Computed values

stannite-type Ag2ZnSnS4; PET-OMAD-S (machine-learned potential); minimum optical phonon frequency ω_min at the Γ point (imaginary modes negative) 50.70 cm⁻¹
Au2InGaTe4 [I-42m, tetragonal]; MACE-MPA-0 (machine-learned potential); minimum optical phonon frequency ω_min at the Γ point (imaginary modes negative) 26.44 cm⁻¹
SrAl2O4 [Fd-3m, cubic]; PBEsol; minimum optical phonon frequency ω_min at the Γ point (imaginary modes negative) 154.0 cm⁻¹; average high-frequency dielectric constant 3.555; direction-averaged n(0) 1.885; Δn (ne − no) 0.000 [expt.: SrAl2O4 (P21): refractive index = 1.663 (at 589 nm, greatest principal value)]
Rb4RuO4 [C2/m, monoclinic], +2.25% shear strain between [100] and [010]; r²SCAN; minimum optical phonon frequency ω_min at the Γ point (imaginary modes negative) 73.92 cm⁻¹